First-principles data

[r2SCAN meta-GGA] Cr2Ga2C (space group P63/mmc): unit-cell volume (Z = 2) = 125.4 Å³
[r2SCAN meta-GGA] Sr2AmNbO6 (space group P21/c): unit-cell volume (Z = 2) = 292.4 Å³, volume per atom = 14.62 Å³
[MACE-MPA-0 (machine-learned potential)] MgNi2Ga (space group Fm-3m): unit-cell volume (Z = 4) = 209.1 Å³, volume per atom = 13.07 Å³
[MACE-MPA-0 (machine-learned potential)] Cs2TaCl6 (space group P-3m1): unit-cell volume = 298.1 Å³, number of atoms in the cell = 9